Computed values

PBEsol, harmonic run on orthorhombic Ta2MoH2 (Imm2), element: H finished: ratio of the lowest phonon gap's upper edge to its lower (1 if there is no gap) by PBEsol = 4.45, zero-point energy by PBEsol = 114.6 meV per atom, vibrational entropy at 298 K by PBEsol = 105.5 J/(mol K), mean frequency of H's vibrations by PBEsol = 1309 cm⁻¹, mean force constant of H by PBEsol = 104 N/m, root-mean-square displacement of H along one axis at 0 K by PBEsol = 0.1168 Å
PBEsol, harmonic run on SnMo6S8 (R-3) finished: ratio of the lowest phonon gap's upper edge to its lower (1 if there is no gap) by PBEsol = 1.09, zero-point energy by PBEsol = 43.7 meV per atom, vibrational entropy at 298 K by PBEsol = 411 J/(mol K)
PBEsol, harmonic run on orthorhombic MoBeGe (Cmcm), element: Ge finished: ratio of the lowest phonon gap's upper edge to its lower (1 if there is no gap) by PBEsol = 1.62, zero-point energy by PBEsol = 60.5 meV per atom, vibrational entropy at 298 K by PBEsol = 63.6 J/(mol K), harmonic heat capacity at 298 K by PBEsol = 59.7 J/(mol K), mean frequency of Ge's vibrations by PBEsol = 192 cm⁻¹, root-mean-square displacement of Ge along one axis at 298 K by PBEsol = 0.062 Å
PBEsol, harmonic run on tetragonal LiIrSb (P4/nmm), element: Sb finished: ratio of the lowest phonon gap's upper edge to its lower (1 if there is no gap) by PBEsol = 1.15, zero-point energy by PBEsol = 36.6 meV per atom, vibrational entropy at 298 K by PBEsol = 96.6 J/(mol K), harmonic heat capacity at 298 K by PBEsol = 68.1 J/(mol K), mean frequency of Sb's vibrations by PBEsol = 138 cm⁻¹, root-mean-square displacement of Sb along one axis at 298 K by PBEsol = 0.093 Å
PBEsol, harmonic run on hexagonal Hf2Zr3Au3B (P63/mcm) finished: ratio of the lowest phonon gap's upper edge to its lower (1 if there is no gap) by PBEsol = 2.31, zero-point energy by PBEsol = 29.7 meV per atom, vibrational entropy at 298 K by PBEsol = 342.9 J/(mol K), harmonic heat capacity at 298 K by PBEsol = 208.8 J/(mol K)
PBEsol, harmonic run on tetragonal Li2NiP2 (I-4m2) finished: ratio of the lowest phonon gap's upper edge to its lower (1 if there is no gap) by PBEsol = 1.39, zero-point energy by PBEsol = 53.1 meV per atom, vibrational entropy at 298 K by PBEsol = 113.0 J/(mol K)
PBEsol, harmonic run on K4MgSb2 (R-3m), element: K finished: ratio of the lowest phonon gap's upper edge to its lower (1 if there is no gap) by PBEsol = 1.05, zero-point energy by PBEsol = 18.4 meV per atom, vibrational entropy at 298 K by PBEsol = 335.3 J/(mol K), harmonic heat capacity at 298 K by PBEsol = 170.1 J/(mol K), mean frequency of K's vibrations by PBEsol = 89 cm⁻¹, root-mean-square displacement of K along one axis at 298 K by PBEsol = 0.209 Å
PBEsol, harmonic run on trigonal Ru3P2 (P-3m1) finished: ratio of the lowest phonon gap's upper edge to its lower (1 if there is no gap) by PBEsol = 1.12, zero-point energy by PBEsol = 45.3 meV per atom, vibrational entropy at 298 K by PBEsol = 130.0 J/(mol K), harmonic heat capacity at 298 K by PBEsol = 109.0 J/(mol K)
PBEsol, harmonic run on tetragonal SrY2BeO5 (I4/mcm) finished: ratio of the lowest phonon gap's upper edge to its lower (1 if there is no gap) by PBEsol = 1.02, zero-point energy by PBEsol = 65.5 meV per atom, vibrational entropy at 298 K by PBEsol = 172.8 J/(mol K)
PBEsol, harmonic run on hexagonal Ba3SnO (P63/m), element: Ba finished: ratio of the lowest phonon gap's upper edge to its lower (1 if there is no gap) by PBEsol = 1.16, zero-point energy by PBEsol = 20.0 meV per atom, vibrational entropy at 298 K by PBEsol = 234.0 J/(mol K), mean frequency of Ba's vibrations by PBEsol = 76 cm⁻¹, mean force constant of Ba by PBEsol = 55 N/m, root-mean-square displacement of Ba along one axis at 0 K by PBEsol = 0.0451 Å
PBEsol, harmonic run on OsBeGe (I4mm), element: Ge finished: ratio of the lowest phonon gap's upper edge to its lower (1 if there is no gap) by PBEsol = 1.31, zero-point energy by PBEsol = 49.9 meV per atom, vibrational entropy at 298 K by PBEsol = 71.1 J/(mol K), mean frequency of Ge's vibrations by PBEsol = 213 cm⁻¹, mean force constant of Ge by PBEsol = 214 N/m, root-mean-square displacement of Ge along one axis at 0 K by PBEsol = 0.0346 Å
PBEsol, harmonic run on cubic MgGa (Pm-3m) finished: ratio of the lowest phonon gap's upper edge to its lower (1 if there is no gap) by PBEsol = 1.39, zero-point energy by PBEsol = 26.4 meV per atom, vibrational entropy at 298 K by PBEsol = 78.4 J/(mol K)
PBEsol, harmonic run on tetragonal MnZrV2O8 (I-4m2) finished: ratio of the lowest phonon gap's upper edge to its lower (1 if there is no gap) by PBEsol = 1.01, zero-point energy by PBEsol = 69.6 meV per atom, vibrational entropy at 298 K by PBEsol = 244 J/(mol K)
PBEsol, harmonic run on trigonal Na2TiF6 (P-31m) finished: ratio of the lowest phonon gap's upper edge to its lower (1 if there is no gap) by PBEsol = 1.42, zero-point energy by PBEsol = 49.7 meV per atom, vibrational entropy at 298 K by PBEsol = 228.6 J/(mol K)
PBEsol, harmonic run on monoclinic SnIr2Se2S (Pm), element: Sn finished: ratio of the lowest phonon gap's upper edge to its lower (1 if there is no gap) by PBEsol = 1.03, zero-point energy by PBEsol = 35.2 meV per atom, vibrational entropy at 298 K by PBEsol = 184.2 J/(mol K), mean frequency of Sn's vibrations by PBEsol = 154 cm⁻¹, mean force constant of Sn by PBEsol = 189 N/m, root-mean-square displacement of Sn along one axis at 0 K by PBEsol = 0.0329 Å
PBEsol, harmonic run on tetragonal Li3Be4Si4 (I4/mmm), element: Li finished: ratio of the lowest phonon gap's upper edge to its lower (1 if there is no gap) by PBEsol = 1.03, zero-point energy by PBEsol = 59.8 meV per atom, vibrational entropy at 298 K by PBEsol = 217 J/(mol K), mean frequency of Li's vibrations by PBEsol = 274 cm⁻¹, mean force constant of Li by PBEsol = 33 N/m, root-mean-square displacement of Li along one axis at 0 K by PBEsol = 0.1026 Å